First-principles data

r2SCAN+D3(BJ) gives TiSnTaS6 [R3] a volume of the conventional unit cell (hexagonal axes, Z = 3) of 571.2 Å³ and a volume per atom of 21.15 Å³.
DFT-LDA predicts that In₂GaN₃ [Imm2] has a conventional cell volume (12 atoms) of 165.8 Å³.
r2SCAN+rVV10 gives AgSbS₂ [P2₁/m] a cell volume of 180.1 Å³ and a number of formula units Z of 2.
PET-OMat-S (machine-learned potential) gives RhCo₃ [P6̄m2] a volume of the conventional unit cell (4 atoms) of 47.38 Å³.
r2SCAN meta-GGA gives Ta₂RuPt [C2/m] a volume of the unit cell of 257.0 Å³ and a number of formula units Z of 4.
DFT (PBE) gives Cd₂AsCl [R3̄m] a volume of the conventional unit cell (hexagonal axes, Z = 3) of 296.8 Å³.
BLYP predicts that FeCo₃ [Cmmm] has a conventional cell volume of 92.91 Å³ and a number of atoms in the cell of 8.
HSE06 hybrid DFT gives Sr₂CdAsSb [Cmc2₁] a volume of the unit cell of 631.4 Å³ and a number of atoms in the cell of 20.
r2SCANh predicts that MgCu2-type CePt₂ has a conventional cell volume of 467.5 Å³, a number of formula units Z of 8 and a volume per atom of 19.48 Å³.
HSE06 hybrid DFT predicts that La₁₂AgCu₁₁O₃₆ [P1̄] has a cell volume V (60 atoms) of 696.6 Å³.
PBEsol+D3(BJ) predicts that InGaSe₂ [R3m] has a unit cell volume (hexagonal axes) of 299.9 Å³, a number of formula units Z of 3 and a volume per atom of 24.99 Å³.
r2SCAN meta-GGA gives NaBC₂O₆ [C222₁] a unit cell volume (40 atoms) of 464.4 Å³ and a volume per atom of 11.61 Å³.